Simulation summary

r²SCAN run on lead metastannate in R-3c, No. 167 finished: unit cell volume (hexagonal axes) = 404.9 Å³, number of formula units Z = 6
GGA-PBEsol run on U2RhCd8 in P4/mmm, No. 123 finished: unit cell volume (Z = 1) = 240.9 Å³
PBE+D3(BJ) run on Mo3VS7Se in Cm, No. 8 finished: cell volume V (Z = 2) = 415.8 Å³
r²SCAN run on Cs2Mn4SnTe3 in Amm2 finished: unit cell volume = 654.6 Å³, number of formula units Z = 2
SevenNet-l3i5 (machine-learned potential) run on AuCu3-type lanthanum tristannide finished: conventional cell volume (Z = 1) = 111.5 Å³, volume per atom = 27.87 Å³
GGA-PBEsol run on KRbLaYTe3S in Pm, No. 6 finished: unit cell volume = 278.0 Å³, number of atoms in the cell = 8
r2SCAN+U run on Fe4Ti2O9 in P1, No. 1 finished: conventional cell volume (30 atoms) = 314.1 Å³
r²SCAN run on Rb2FeF5 in P4/mmm, No. 123 finished: conventional cell volume (8 atoms) = 151.2 Å³
r2SCAN+U run on potassium ferrite in Cmcm, No. 63 finished: unit cell volume = 237.4 Å³, number of formula units Z = 4
r²SCAN run on Cu2BeGeSe4 in I-42m, No. 121 finished: unit cell volume (16 atoms) = 324.8 Å³, volume per atom = 20.30 Å³
PET-OMAD-S (machine-learned potential) run on CaCd2P2 in P-3m1, No. 164 finished: cell volume V = 108.2 Å³, number of atoms in the cell = 5
r²SCAN run on CsSc6Te8 in P2/m, No. 10 finished: unit cell volume = 492.4 Å³, number of formula units Z = 1, volume per atom = 32.83 Å³
GGA-PBEsol run on B20 cobalt monosilicide finished: conventional cell volume = 84.42 Å³, number of atoms in the cell = 8, volume per atom = 10.55 Å³
BEEF-vdW run on ThCr2Si2-type LaCo2Si2 in I4/mmm, No. 139 finished: unit cell volume (10 atoms) = 161.4 Å³
GGA-PBE run on Ta2VN3 in P-62m finished: conventional cell volume (Z = 1) = 65.08 Å³
r²SCAN run on Pr3Ni3Bi4 in I-43d, No. 220 finished: unit cell volume (Z = 4) = 965.6 Å³, volume per atom = 24.14 Å³
GGA-PBEsol run on KNaGeF6 in F-43m finished: volume of the conventional unit cell = 544.0 Å³, number of atoms in the cell = 36, volume per atom = 15.11 Å³
r²SCAN run on La3As2O7Br in P42/mnm finished: unit cell volume (52 atoms) = 959.4 Å³, volume per atom = 18.45 Å³
GGA-PBE run on InAlSbAs in R3m finished: conventional cell volume (hexagonal axes) = 356.2 Å³, number of formula units Z = 3, volume per atom = 29.68 Å³
r2SCAN+rVV10 run on Ba11Te3Se6F4 in R-3m finished: cell volume V (hexagonal axes, 72 atoms) = 2416 Å³, volume per atom = 33.55 Å³
vdW-DF-cx run on ScInAlGaO6 in R3 finished: unit cell volume (hexagonal axes, Z = 3) = 324.4 Å³
r2SCAN+rVV10 run on SrSnBi4 in C2/m, No. 12 finished: cell volume (24 atoms) = 807.6 Å³
LAK run on Pb2HfTiO6 in R3m, No. 160 finished: conventional cell volume (hexagonal axes) = 407.9 Å³, number of formula units Z = 3
LDA run on Ca2Au2Pb in P4/mbm, No. 127 finished: unit cell volume (Z = 2) = 234.7 Å³, volume per atom = 23.47 Å³
PET-MAD-S 1.6 (machine-learned potential) run on In2AlP2As in Cm, No. 8 finished: unit cell volume = 295.9 Å³, number of atoms in the cell = 12
r²SCAN run on Fe5Ge in P-3m1, No. 164 finished: unit cell volume = 71.89 Å³, number of atoms in the cell = 6, volume per atom = 11.98 Å³
r²SCAN run on mercury(II) orthoborate in R-3c, No. 167 finished: unit cell volume (hexagonal axes, 66 atoms) = 922.0 Å³
PET-OMAD-S (machine-learned potential) run on Pb2Si2CGe3 in Cmm2, No. 35 finished: conventional cell volume (16 atoms) = 363.9 Å³
r2SCAN+D3(BJ) run on PtNiSe4 in P2/m, No. 10 finished: conventional cell volume (6 atoms) = 115.9 Å³
r²SCAN run on maricite-type sodium manganese phosphate finished: cell volume (Z = 4) = 331.0 Å³
rigid-ion Morse (force field) run on GeSiO4 in Pmmm finished: unit cell volume = 106.6 Å³, number of formula units Z = 2
GGA-PBE run on In3NPAs in P3m1, No. 156 finished: conventional cell volume (Z = 1) = 142.3 Å³